Computed values

According to r2SCAN, tetragonal LaCuGa$_6$ in P4/mmm has a quadrupole coupling size (Cu) of 3.97 MHz and a highest NQR line (Cu) of 1.98 MHz.
At the r2SCAN with HSE06 band edges level, the Ge$_\text{Zn}$ defect in stannite-type CZGeS (remark: further charges may be stable) shows an emission width at 300 K (electron capture at charge +1) of 0.30 eV.
At the vdW-DF-cx level, monoclinic sodium trihydrogen selenite in P2$_1$/c shows a lattice constant a of 5.791 Å, a lattice constant b of 4.772 Å, a lattice constant c of 11.623 Å and a cell angle β of 118.32 degrees.
According to r2SCAN+U, monoclinic RaFeF$_6$ in C2/m has a sizes of spin moments (with spin-orbit coupling, Fe) of 3.27 μB and a net spin moment (with spin-orbit coupling) of 4.00 μB per formula unit.
According to PBEsol, Ga5P2As2Sb in R3m (at 1.5 GPa) (remark: without LO-TO splitting) has a top optical phonon of 367 cm⁻¹.
At the r2SCAN level, trigonal CsNbMoO$_6$ in P3 shows an electrons per atom (filled shells, Cs 5p) of 6.0, a band centre from the valence band top (filled shells, Cs 5p) of -5.41 eV, an electrons per atom (filled shells, Nb 4d) of 2.5, a band centre from the valence band top (filled shells, Nb 4d) of -3.05 eV, an electrons per atom (filled shells, Mo 4d) of 3.3 and a band centre from the valence band top (filled shells, Mo 4d) of -3.94 eV.
At the r2SCAN + SOC level, monoclinic Na$_2$SnS$_2$F$_2$ in C2/m shows a valence spin splitting of 0.00 meV, a valence spin splitting coefficient α of 0.00 eV Å, a conduction spin splitting of 0.00 meV and a conduction spin splitting coefficient α of 0.00 eV Å.
According to r2SCAN+U, orthorhombic Np$_3$O$_7$F in Cmmm has a field gradient Vzz (F) of 6.50 ×10²¹ V/m² and a field gradient's asymmetry (F) of 0.26.